r²SCAN gives tetragonal Au2 Pd1 (I4/mmm) a unit-cell volume of 100.5 Å³ and a number of atoms in the cell of 6.
r²SCAN predicts that triclinic Ge2 Pb1 Si1 (P1) has a unit-cell volume of 207.7 Å³ and a number of atoms in the cell of 8.
PBE predicts that orthorhombic Fe3 La4 Si5 (Amm2) has a unit-cell volume of 501.8 Å³ and a number of atoms in the cell of 24.
r2SCAN+D3(BJ) gives FeO4 (C2/c) a unit-cell volume of 253.5 Å³, a number of formula units Z of 4 and a volume per atom of 12.68 Å³.
r²SCAN gives orthorhombic Ni4 P3 Sc1 (Amm2) a unit-cell volume (Z = 2) of 201.3 Å³.
PBE predicts that ZrN (P63/mmc) has a unit-cell volume (Z = 2) of 50.54 Å³.
GFN1-xTB (tight binding) gives Pb3CdTe4 (Pmmm) a unit-cell volume (8 atoms) of 238.6 Å³ and a volume per atom of 29.82 Å³.
r²SCAN predicts that orthorhombic La2 Mn1 Rh2 (Immm) has a unit-cell volume of 223.7 Å³, a number of formula units Z of 2 and a volume per atom of 22.37 Å³.
PBE predicts that triclinic Hf3 O8 W1 (P1) has a unit-cell volume (12 atoms) of 138.2 Å³.
PET-OMat-S (machine-learned potential) predicts that Ga3Sb2P (Imm2) has a unit-cell volume (Z = 2) of 319.9 Å³ and a volume per atom of 26.66 Å³.
vdW-DF-C09 gives orthorhombic Ir1 Ti1 (Cmcm) a unit-cell volume (16 atoms) of 234.6 Å³ and a volume per atom of 14.66 Å³.
r²SCAN gives triclinic B24 Ca12 O72 Th1 Ti11 (P-1) a unit-cell volume (Z = 1) of 1273 Å³.
PET-OMAD-S (machine-learned potential) gives rhombohedral C5 Mo2 W1 Zr2 (R3m) a unit-cell volume (hexagonal axes) of 332.4 Å³ and a number of atoms in the cell of 30.
PET-OMAD-S (machine-learned potential) predicts that monoclinic Cd1 Mg3 Te4 (Pm) has a unit-cell volume of 268.5 Å³, a number of formula units Z of 1 and a volume per atom of 33.57 Å³.
r²SCAN gives Zr3RhIr2Al3 (P-62m) a unit-cell volume (Z = 1) of 155.2 Å³ and a volume per atom of 17.25 Å³.
r2SCAN+U predicts that Sr40YCu15O64 (I-4m2) has a unit-cell volume (240 atoms) of 3434 Å³.
BEEF-vdW predicts that CuFeSe2 (P-42m) has a unit-cell volume of 178.2 Å³ and a number of formula units Z of 2.
MACE-MPA-0 (machine-learned potential) predicts that orthorhombic Ga3 In2 P3 Te3 (Pmm2) has a unit-cell volume of 302.2 Å³ and a number of atoms in the cell of 11.
r2SCAN+D3(BJ) gives CsMgSbBr6 (P312) a unit-cell volume (9 atoms) of 349.7 Å³ and a volume per atom of 38.85 Å³.
r²SCAN predicts that Sr2YSbO6 (Fm-3m) has a unit-cell volume of 573.2 Å³ and a number of formula units Z of 4.
PET-OMAD-S (machine-learned potential) gives rhombohedral Cd1 Hg1 Te2 (R3m) a unit-cell volume (hexagonal axes) of 413.4 Å³ and a number of formula units Z of 3.
r²SCAN gives trigonal Li1 S2 Sb1 (P3m1) a unit-cell volume of 102.3 Å³, a number of atoms in the cell of 4 and a volume per atom of 25.58 Å³.
r2SCAN+rVV10 predicts that tetragonal N1 Ta1 Ti1 (P4/nmm) has a unit-cell volume (Z = 2) of 75.42 Å³.
rev-vdW-DF2 gives rhombohedral Ge2 I2 Te1 (R-3m) a unit-cell volume (hexagonal axes, Z = 3) of 482.0 Å³.